Simulation summary

| Compound | Symmetry | Method | Screening wavenumber [Å⁻¹] |
|---|---|---|---|
| InB3O6 | C2 | a fit to the RPA's screening (on r2SCAN's bands) | 1.38 |
| Mg2ScSbO6 | R3 | a fit to the RPA's screening (on r2SCAN's bands) | 1.45 |
| ordered Ga0.25Al0.75Sb | P-43m | a fit to the RPA's screening (on r2SCAN's bands) | 1.13 |
| K2As2P | Fmmm | a fit to the RPA's screening (on r2SCAN's bands) | 1.13 |
| alpha-boron suboxide | - | a fit to the RPA's screening (on r2SCAN's bands) | 1.50 |